First-principles data

At the hybrid DFT (HSE06) level, Sc on Hf's site in amorphous HfO2 (mean over sites) (remark: this method failed its lab check; a learned potential made the glass) shows a transition level above valence band (0/-1) of 1.10 eV and a transition level below conduction band (0/-1) of 4.52 eV.
At the PBE0 level, Si on Hf's site next to interstitial H in HfSiO4 (space group I41/amd) (remark: some electrons of Si_Hf–H_i(-3) may be the host's own) shows a transition level above valence band (-1/-3) of 7.10 eV.
At the r²SCAN+rVV10 with HSE06 band edges level, In vacancy in In2Te3 (space group I41md) (remark: further charges may be stable) shows a transition level above valence band (+1/-1) of 0.73 eV, a transition level below conduction band (+1/-1) of 1.18 eV, a transition level above valence band (-1/-3) of 1.35 eV and a transition level below conduction band (-1/-3) of 0.57 eV.
According to r²SCAN with HSE06 band edges, interstitial Cr in C (space group Fd-3m) has a transition level above valence band (+2/+1) of 0.61 eV, a transition level below conduction band (+2/+1) of 4.70 eV, a transition level above valence band (+1/0) of 1.33 eV, a transition level below conduction band (+1/0) of 3.97 eV, a transition level above valence band (0/-1) of 3.80 eV and a transition level below conduction band (0/-1) of 1.50 eV.